DFT results

Formula; Symmetry; Method; Result
MoTaC2; R3m; PET-MAD-S 1.6 (machine-learned potential); unit-cell volume (hexagonal axes, Z = 3) 160.4 Å³
CrFePt2; No. 123; PET-OMat-S (machine-learned potential); "unit cell volume 53.27 Å³; number of atoms in the cell 4; volume per atom 13.32 Å³"
SnSr3Te4; No. 221; r2SCAN+rVV10; "unit cell volume 286.8 Å³; number of formula units Z 1"
As2In5P2Sb; No. 119; PET-MAD-S 1.6 (machine-learned potential); "cell volume 570.1 Å³; number of formula units Z 2"